DFT results

Q: What does r2SCAN meta-GGA give for the (110) surface of Hf₃Ge (#86) (top layer 2 Hf, then HfGe)?
A: The tensile surface stress averaged over directions is 0.6 N/m.

Q: What does r2SCAN meta-GGA give for the (0001) surface of ordered Hf₀.₅Zr₀.₅N (#166) (top layer a half-occupied layer of Hf, then N)?
A: The tensile surface stress averaged over directions is 0.3 N/m.

Task: estimate the r2SCAN+rVV10 result for the (101̄0) surface of Y₂PTe (#194) (top layer Te (out of Y₂Te), then 2 Y (out of Y₂Te) and 2 P).
Answer: tensile surface stress averaged over directions 1.0 N/m

Q: What does r2SCAN meta-GGA give for the (100) surface of LaGe (Cmcm) (ending in LaGe over LaGe)?
A: The tensile surface stress averaged over directions is 0.6 N/m.